Compound & Symmetry & Case & Functional & Result \\
\hline
UB2O6 & C2/c & (001) surface & r2SCAN+rVV10 & surface semilocal ionization energy 8.25 eV; surface electron affinity χ from a semilocal functional 5.36 eV \\
monoclinic ScInF6 (001) surface & P2/c & atoms: as cut, against: InP & r2SCAN+rVV10 & surface semilocal ionization energy 11.77 eV; surface electron affinity χ from a semilocal functional 5.36 eV; E$_{CBM}$ − E$_{CBM}$(InP) at the semi-local DFT level -1.04 eV; hole barrier height Φ$_h$ from InP (semilocal DFT) 6.38 eV; barrier height min(Φ$_e$, Φ$_h$) from InP at the semi-local DFT level -1.04 eV \\
beta-zirconium chloronitride & - & (0001) facet & r2SCAN+rVV10 & surface semilocal ionization energy 6.73 eV; surface electron affinity χ from a semilocal functional 4.68 eV \\